Simulation summary

When pentaniobium trisilicide (space group I4/mcm, #140) is calculated with B3LYP, the unit cell volume (32 atoms) is 525.1 Å³.
When WMoS₄ (space group P-6m2, #187) is calculated with rev-vdW-DF2, the unit cell volume is 108.6 Å³ and the number of formula units Z is 1.
We ran DFT-r2SCAN on PdPt₄Ag₅F₂ (space group P-3m1, #164) and found that its unit cell volume is 356.9 Å³ and its number of atoms in the cell is 24.
When IrNi (space group Pmmn, #59) is calculated with DFT-r2SCAN, the unit cell volume is 49.93 Å³, the number of formula units Z is 2 and the volume per atom is 12.48 Å³.
When Hf₂Ni₂GeSi₃ (space group Pm, #6) is calculated with DFT-PBEsol, the unit cell volume is 118.9 Å³ and the number of formula units Z is 1.
We ran r²SCAN+rVV10 on CsK₂Au₃Bi₂ (space group R-3m, #166) and found that its unit cell volume (hexagonal axes, 24 atoms) is 765.8 Å³.
When CsLaNiBr6 (space group P312) is calculated with r²SCAN+U+rVV10, the unit cell volume (9 atoms) is 351.5 Å³ and the volume per atom is 39.06 Å³.
We ran DFT-PBEsol on Mo₃Al₈ (space group C2/m, #12) and found that its unit cell volume is 326.5 Å³, its number of atoms in the cell is 22 and its volume per atom is 14.84 Å³.